K3Na(NO3)2 (P-3m1) by r2SCAN → valence-band separation E$_{v1}$ − E$_{v2}$ within the VBM spin channel 1.79 eV
PtNi$_2$F$_8$ (C2/m, no. 12) by r²SCAN+U → valence-band separation E$_{v1}$ − E$_{v2}$ within the VBM spin channel 0.01 eV
CrPbSeO$_6$ (C2, no. 5) by r2SCAN → valence-band separation E$_{v1}$ − E$_{v2}$ within the VBM spin channel 0.32 eV
KV(CO3)2 (P-1) by r²SCAN+U → valence-band separation E$_{v1}$ − E$_{v2}$ within the VBM spin channel 0.02 eV
NaLi2CuF6 (R3) by r2SCAN → valence-band separation E$_{v1}$ − E$_{v2}$ within the VBM spin channel 0.00 eV, magnitude of the VBM offset between spin channels 0.37 eV
FeMn$_2$Li$_3$O$_6$ (C2/m, no. 12) by r²SCAN+U → valence-band separation E$_{v1}$ − E$_{v2}$ within the VBM spin channel 0.16 eV
LiAgPd2F8 (Cmmm) by r2SCAN → valence-band separation E$_{v1}$ − E$_{v2}$ within the VBM spin channel 0.04 eV
Cu$_2$PS$_5$ (P1, no. 1) by r²SCAN+rVV10 → valence-band separation E$_{v1}$ − E$_{v2}$ within the VBM spin channel 0.13 eV
LiRbSbCl$_6$ (P312, no. 149) by r²SCAN+rVV10 → valence-band separation E$_{v1}$ − E$_{v2}$ within the VBM spin channel 1.63 eV
MoVLiO$_4$Cl (P2$_1$/m, no. 11) by r²SCAN+U → valence-band separation E$_{v1}$ − E$_{v2}$ within the VBM spin channel 0.01 eV
Tl3Mn2PdCl9 (P-3m1) by r²SCAN+U+rVV10 → valence-band separation E$_{v1}$ − E$_{v2}$ within the VBM spin channel 0.00 eV
lithium terbium iron oxide LiTb$_2$FeO$_6$ (R$\bar{3}$) by r²SCAN+U → valence-band separation E$_{v1}$ − E$_{v2}$ within the VBM spin channel 0.32 eV
RhCrZnO$_4$ (Imma, no. 74) by r²SCAN+U → valence-band separation E$_{v1}$ − E$_{v2}$ within the VBM spin channel 0.20 eV
NiSO4 (Cmcm) by r²SCAN+U → valence-band separation E$_{v1}$ − E$_{v2}$ within the VBM spin channel 0.23 eV
strontium lanthanum tungsten oxide Sr$_2$LaWO$_6$ (P$\bar{1}$) by r²SCAN+U → valence-band separation E$_{v1}$ − E$_{v2}$ within the VBM spin channel 0.02 eV
VGaZnO$_4$ (C2/m, no. 12) by r²SCAN+U → valence-band separation E$_{v1}$ − E$_{v2}$ within the VBM spin channel 0.00 eV